Within MS1, palmierite-type Ba3Nb2O8 is found to have a unit-cell volume (hexagonal axes, 39 atoms) of 689.3 Å³.
Cd4Te3Se in P-43m was studied in MACE-MPA-0 (machine-learned potential), where its unit-cell volume equals 280.2 Å³ and its number of formula units Z equals 1.
Within SevenNet-0+D3(BJ) (machine-learned potential), CaAgF4 in I4_1/a is found to have a unit-cell volume (24 atoms) of 339.8 Å³.
HgCd4Te5 in I-4 was studied in r2SCAN+rVV10, where its unit-cell volume equals 692.6 Å³, its number of atoms in the cell equals 20 and its volume per atom equals 34.63 Å³.
Within HSE06 hybrid DFT, AgZn2AuO4 in C2/m is found to have a unit-cell volume of 216.3 Å³, a number of atoms in the cell of 16 and a volume per atom of 13.52 Å³.
FeB-type YNi in Pnma was studied in HSEsol, where its unit-cell volume (Z = 4) equals 154.2 Å³.
HfRh2Sn2 in Pmmn was studied in r2SCAN meta-GGA, where its unit-cell volume equals 193.9 Å³ and its number of atoms in the cell equals 10.
LaAuS2 in Pc was studied in r2SCAN+rVV10, where its unit-cell volume (Z = 2) equals 222.2 Å³.